compound, space group, theory, result
F₆InLa, No. 225, r2SCAN, volume of the conventional unit cell (Z = 4) 684.6 Å³
As₂Ga₂InN, No. 44, MACE-MPA-0 (machine-learned potential), conventional cell volume (Z = 2) 247.4 Å³
Si₂Sn, No. 139, PBEsol, conventional cell volume (Z = 2) 112.2 Å³
CaCoCu2O4, P4/mmm, PBEsol, volume of the unit cell 92.79 Å³; number of atoms in the cell 8
AlISe, No. 31, r2SCAN, conventional cell volume 200.0 Å³; number of formula units Z 2; volume per atom 33.34 Å³
Cu₄KSe₃, No. 123, MACE-MPA-0 (machine-learned potential), unit-cell volume 163.1 Å³; number of atoms in the cell 8
N₂Zr₃, No. 167, PET-OMat-S (machine-learned potential), "unit cell volume (hexagonal axes, 30 atoms) 436.3 Å³; volume per atom 14.54 Å³"
GeLiO₄Pd, No. 74, r2SCAN, volume of the unit cell 300.4 Å³; number of formula units Z 4